DFT results

PdCu2Ag in Cmmm, #65 by DFT (r2SCAN) -> bare plasma frequency ω_pl 6.82 eV, rms band velocity at the Fermi level 9.76 ×10⁵ m/s, electrical resistivity times electron MFP 10.5 ×10⁻¹⁶ Ω m², minimum plasma energy ħω_p 6.41 eV, max. plasma freq. 7.50 eV, resistivity scaling figure of merit ρλ for the best axis 9.09 ×10⁻¹⁶ Ω m²
CdZnTe2 in R3m, #160, point defect Ho_Cd, growth conditions most conducive to defect formation by r2SCAN+rVV10 with HSE06 band edges -> ΔH_f (E_F = E_VBM + E_g/2) 1.17 eV
Cu2InGa4 in C2/m, #12, +3% biaxial (100) strain at constant perpendicular cell length by DFT-PBEsol -> N(E) within ~0.2 eV of E_F 0.368 states/eV per atom, avg. in-plane stress (+ = tension) 3.932 GPa
Y3AgAl3 in C2/m, #12 by DFT (r2SCAN) -> bare plasma frequency ω_pl 2.47 eV, rms band velocity at the Fermi level 3.07 ×10⁵ m/s, electrical resistivity times electron MFP 26.9 ×10⁻¹⁶ Ω m², minimum plasma energy ħω_p 1.74 eV, max. plasma freq. 3.00 eV, resistivity scaling figure of merit ρλ for the best axis 19.1 ×10⁻¹⁶ Ω m²
LaSnOSe2 in P4/nmm by r2SCAN+rVV10 -> reflectivity (450 nm) 31 %, reflectivity (550 nm) 25 %, reflectivity (633 nm) 21 %, reflectivity (650 nm) 21 %
Ti2Mn2Fe2GeSi in P-4m2, #115 by DFT (r2SCAN) -> incompressibility 127 GPa
CsRhTiS3 in P2_1/m, #11 by DFT (r2SCAN) -> average volume per atom 23.4 A^3/atom
CuGeO3 in Pbam, #55 by r2SCAN shifted to the HSE06 gap -> n_∞ 1.83, high-frequency dielectric constant 3.35, index of refraction n for 589 nm light 1.87, static electronic birefringence 0.153, optical anisotropy Δn (589 nm) 0.176, Abbe number 32; vs measured: CuGeO3 (Pmma): electronic permittivity 3.5 (along x, axis labelled x in source)
Ba2LaTe3 in C2/m, #12 by r2SCAN+rVV10 -> product of resistivity and electron mean free path along the least favourable axis 38.8 ×10⁻¹⁶ Ω m²
La2Zn2In in P4/mbm, #127 by DFT (r2SCAN) -> lanthanum electric field gradient (V_zz) -6.18 ×10²¹ V/m², asymmetry parameter η of the La EFG tensor 0.60, absolute value of the nuclear quadrupole coupling constant of lanthanum 30.8 MHz, highest La NQR frequency 6.34 MHz, zinc electric field gradient (V_zz) -2.05 ×10²¹ V/m², asymmetry parameter η of the Zn EFG tensor 0.49
C5H5ClIN in P2_1/m, #11, -0.75% uniaxial strain parallel to [001] by GW (G0W0@r2SCAN) -> calculated band gap 4.65 eV
La3Rh2Ge3 in Cmcm by DFT (r2SCAN) (remark: metallic, and in good metals electrons carry most of the heat) -> K/μ 3.44, longitudinal elastic wave velocity (v_l) 3.78 km s⁻¹, transverse sound velocity 1.73 km s⁻¹, mean sound speed 1.95 km s⁻¹, Debye temperature (Θ_D) 204 K, minimum phonon thermal conductivity 0.50 W/m·K